DFT results

According to r2SCAN meta-GGA, Zr₃SnC₂ MAX phase has an avg. Bader charge (Zr) of 1.75 e, an avg. Bader charge (Sn) of -0.99 e and an avg. Bader charge (C) of -2.13 e.